First-principles data

Crystal & Symmetry & Method & Result \\
\hline
C₁₀H₁₄N₂O₈P₂Zn₂ & P2₁/c, #14 & r2SCAN+rVV10 shifted to the HSE06 gap & refractive index in the long-wavelength limit 1.69; high-frequency dielectric constant ε∞ 2.86; real part of the complex refractive index at 589 nm 1.73; zero-frequency electronic birefringence Δn(0) 0.183; birefringence at 589 nm 0.211; νd 26 \\
Li₂ReF₆ (lithium rhenium fluoride) & P4₂/mnm, #136 & r2SCAN shifted to the HSE06 gap & refractive index in the long-wavelength limit 1.55; high-frequency dielectric constant ε∞ 2.39; real part of the complex refractive index at 589 nm 1.56; zero-frequency electronic birefringence Δn(0) 0.034; birefringence at 589 nm 0.036; νd 69 \\
CsLi₂Sb (cesium lithium antimonide) & Pmmn, #59 & r2SCAN+rVV10 shifted to the HSE06 gap & refractive index in the long-wavelength limit 2.46; high-frequency dielectric constant ε∞ 6.07; real part of the complex refractive index at 589 nm 3.05; zero-frequency electronic birefringence Δn(0) 0.050; birefringence at 589 nm 0.382; E_onset (direct absorption, α = 1/μm) 2.03 eV \\
Ca3ReH7 & P63/mmc & r2SCAN shifted to the HSE06 gap & refractive index in the long-wavelength limit 2.11; high-frequency dielectric constant ε∞ 4.44; real part of the complex refractive index at 589 nm 2.23; zero-frequency electronic birefringence Δn(0) 0.001; birefringence at 589 nm 0.010; E_onset (direct absorption, α = 1/μm) 2.64 eV \\